First-principles data

When ZnBaSb (P-62m, hexagonal) is calculated with r²SCAN, the cell volume V (Z = 3) is 283.4 Å³. We ran PET-OMat-S (machine-learned potential) on SnZnLi3Pt3 (Pmm2, orthorhombic) and found that its unit cell volume is 122.6 Å³ and its number of formula units Z is 1. We ran r²SCAN on Al3GaN3As (P3m1, trigonal) and found that its unit cell volume is 105.3 Å³ and its number of atoms in the cell is 8. When SnGeSi6C8 (Cm, monoclinic) is calculated with GGA-PBE, the volume of the conventional unit cell is 366.4 Å³, the number of formula units Z is 2 and the volume per atom is 11.45 Å³.